First-principles data

At the r2SCAN with HSE06 band edges level, a F atom occupying a S lattice site ($\mathrm{F_{S}}$) in Li$_3$BS$_3$ (Pnma) (Wyckoff position 4c at (0.3, 0.25, 0.16), growth conditions giving the defect its lowest formation energy) shows a formation energy with Fermi level in mid gap of 1.68 eV. At the r2SCAN with HSE06 band edges level, Na at an interstitial site ($\mathrm{Na_{i}}$) in GaInZnO$_4$ (R3m) (in the growth regime where the defect forms most readily) shows a formation energy with Fermi level in mid gap of 0.46 eV. At the r2SCAN+rVV10 with HSE06 band edges level, a Zr atom occupying an Y lattice site ($\mathrm{Zr_{Y}}$) in CuYBaSe$_3$ (Cmcm) (in the growth regime where the defect forms most readily) (remark: further charges may be stable) shows a formation energy with Fermi level in mid gap of 0.14 eV. At the r2SCAN with HSE06 band edges level, an Er atom occupying a Sr lattice site ($\mathrm{Er_{Sr}}$) in TaSrF$_7$ (P2$_1$/m) (in the growth regime where the defect forms most readily) (remark: further charges may be stable) shows a formation energy with Fermi level in mid gap of -1.34 eV. According to r2SCAN+rVV10 with HSE06 band edges, Sr vacancy in SrCaMgSbAs (Cmc21) (in the growth that favours it most) (remark: further charges may be stable) has a formation energy with Fermi level in mid gap of 2.54 eV. According to r2SCAN with HSE06 band edges, K vacancy in KSc2F7 (Cmmm) (in the growth that favours it most) (remark: further charges may be stable) has a formation energy with Fermi level in mid gap of -0.72 eV. According to r2SCAN with HSE06 band edges, Pb on Bi's site in Cs5BiMo4O16 (C2/c) (in the growth that favours it most) (remark: further charges may be stable) has a formation energy with Fermi level in mid gap of 0.05 eV. According to r2SCAN with HSE06 band edges, a F atom occupying an O lattice site ($\mathrm{F_{O}}$) in Sn$_7$GeO$_{16}$ (Immm) (Wyckoff 8l, (x, y, z) = (0, 0.19, 0.38), allowed chemical potentials minimizing the defect's ΔH$_f$) has a formation energy with Fermi level in mid gap of -1.03 eV. At the r2SCAN with HSE06 band edges level, a Rb-site vacancy ($\mathrm{V_{Rb}}$) in NASICON-type RbSn$_2$P$_3$O$_{12}$ (Wyck. 3a, frac. coords. 0 0 0, most defect-favoring growth limit) (remark: further charges may be stable) shows a formation energy with Fermi level in mid gap of 0.29 eV. According to r2SCAN+rVV10 with HSE06 band edges, an Al atom occupying a Mg lattice site ($\mathrm{Al_{Mg}}$) in InMg$_2$AgTe$_4$ (I-42m) (in the growth regime where the defect forms most readily) (remark: further charges may be stable) has a formation energy with Fermi level in mid gap of 0.22 eV. At the r2SCAN+rVV10 with HSE06 band edges level, a F-site vacancy ($\mathrm{V_{F}}$) in Sn$_2$CaF$_6$ (P-1) (2i site at (0.14, 0.92, 0.4), under the growth conditions most favorable for the defect) shows a formation energy with Fermi level in mid gap of 0.77 eV. At the r2SCAN+rVV10 with HSE06 band edges level, a N atom occupying a Te lattice site ($\mathrm{N_{Te}}$) in SnAg$_2$Te$_2$S (Cmc2$_1$) (in the growth regime where the defect forms most readily) shows a formation energy with Fermi level in mid gap of 3.68 eV.